DFT results

Compound & Space group & Theory & Remark & Direct-transition absorption onset at α = 1 × 10⁴ cm⁻¹ [eV] & Theoretical blueshift of the absorption onset from the bandgap [eV] & Direct-transition absorption onset at α = 10 × 10⁴ cm⁻¹ [eV] & Absorption coefficient at 589 nm from direct transitions [per μm] & Maximum theoretical PV efficiency for a 0.5-micrometer-thick absorber (direct absorption only) [%] \\
\hline
Cs$_3$NiCl$_5$ & #2 & r²SCAN+U+rVV10 shifted to the HSE06 gap & - & 3.88 & 0.05 & 5.09 & 0.00 & 0.1 \\
Na$_3$Th(PO$_4$)(P$_2$O$_7$) & #2 & r²SCAN shifted to the HSE06 gap & - & 7.19 & 0.14 & 7.45 & 0.00 & 0.0 \\
ZnMn(SeO$_4$)$_2$ & #119 & r²SCAN+U shifted to the HSE06 gap & - & 4.55 & 1.04 & 5.30 & 0.00 & 0.1 \\
RbFe(HPO$_3$)$_2$ & #186 & r²SCAN+U shifted to the HSE06 gap & - & 3.94 & 0.20 & 4.21 & 0.00 & 0.1 \\
C22H22N6O4 & P-1 & r²SCAN+rVV10 shifted to the HSE06 gap & - & 3.62 & 0.03 & 4.21 & 0.00 & 0.7 \\
Tl$_2$SnCl$_2$F$_4$ & #12 & r²SCAN+rVV10 shifted to the HSE06 gap & - & 4.80 & 0.44 & 5.17 & 0.00 & 0.0 \\
Na$_2$AgMgF$_6$ & #14 & r²SCAN shifted to the HSE06 gap & - & 3.16 & 0.01 & 4.47 & 0.00 & 1.2 \\
MnP4O12 & Pbcn & r²SCAN+U shifted to the HSE06 gap & - & 3.11 & 0.01 & 3.22 & 0.00 & 2.9 \\
Fe(BF$_4$)$_3$ & #176 & r²SCAN+U+rVV10 shifted to the HSE06 gap & - & 4.37 & 0.05 & 4.89 & 0.00 & 0.0 \\
ErBiGeO$_5$ & #61 & r²SCAN shifted to the HSE06 gap & 4f levels left out & 5.01 & 0.20 & 5.18 & 0.00 & 0.0 \\
La$_2$Te$_5$O$_{13}$ & #2 & r²SCAN+rVV10 shifted to the HSE06 gap & - & 4.38 & 0.02 & 4.65 & 0.00 & 0.0 \\
SrPbI4 & P2/m & r²SCAN shifted to the HSE06 gap with spin–orbit coupling & - & 2.95 & 0.05 & 3.14 & 0.00 & 5.0 \\